Simulation summary

According to r²SCAN, SmBi2O4I in P4/mmm (at 600 K) has a median free path (heat carriers) of 7.2 nm, a median speed (heat carriers) of 2.0 km/s and a median lifetime (heat carriers) of 4.4 ps.
According to r²SCAN, La5MgRe3O16 in P-1 has a bulk over shear modulus of 2.24, a longitudinal sound speed of 5.49 km/s, a transverse sound speed of 2.90 km/s, a mean sound speed of 3.25 km/s, a Debye temperature of 412 K and a minimum lattice thermal conductivity of 1.1 W/(m K).
At the r²SCAN level, cubic LiPdIn2 in Fm-3m shows an elastic constant (C11) of 98.9 GPa, an elastic constant (C12) of 72.3 GPa and an elastic constant (C44) of 58.6 GPa.
At the r²SCAN level, Ti3WMn2 in P4/mmm shows a bulk modulus of 105 GPa.